Formula & Space group & Theory & Ti orbital moment for magnetization along the c axis [μ_B] & V orbital moment for magnetization along the c axis [μ_B] & Orbital contribution to the V magnetic moment with spins oriented along the a axis [μ_B] \\
\hline
Mn$_2$VTi & P4/mmm & r2SCAN+SOC & -0.011 & -0.022 & -0.022 \\